Simulation summary

ordered TiS1.75Te0.25 [No. 160] was studied in hybrid DFT (HSE06), where its frequency of the lowest Γ-point optical mode (negative values denote imaginary frequencies) equals 77.75 cm⁻¹.
Within EAM (force field), Heusler TiCu2Al (+1.5% uniaxial strain along [110]) is found to have a frequency of the lowest Γ-point optical mode (negative values denote imaginary frequencies) of 152.7 cm⁻¹.
AlB4P5 [No. 160] was studied in PET-OMat-S (machine-learned potential), where its frequency of the lowest Γ-point optical mode (negative values denote imaginary frequencies) equals 102.4 cm⁻¹.
WPt3S8 [No. 164] was studied in rVV10, where its frequency of the lowest Γ-point optical mode (negative values denote imaginary frequencies) equals 22.99 cm⁻¹.
ordered Sn0.125Ge0.125Si0.75 [No. 156] was studied in DFT (r2SCAN), where its frequency of the lowest Γ-point optical mode (negative values denote imaginary frequencies) equals 57.40 cm⁻¹.
Within DFT (r2SCAN), In4NPAs2 [No. 115] is found to have a frequency of the lowest Γ-point optical mode (negative values denote imaginary frequencies) of 46.60 cm⁻¹.
Within DFT (r2SCAN), ordered In0.25Al0.75As [No. 25] is found to have a frequency of the lowest Γ-point optical mode (negative values denote imaginary frequencies) of 64.84 cm⁻¹.
In2Al3As2Sb3 [R3m] (-4.5% biaxial strain in the (0001) plane, other dimensions held) was studied in SevenNet-0 (machine-learned potential), where its frequency of the lowest Γ-point optical mode (negative values denote imaginary frequencies) equals 24.45 cm⁻¹.